- stannite Cu₂ZnGeTe₄: MN15 volume of the conventional unit cell 436.9 Å³, number of formula units Z 2, volume per atom 27.30 Å³
- Gd1 P1 S1 (Pnma, No. 62): r2SCAN meta-GGA volume of the conventional unit cell (Z = 8) 493.7 Å³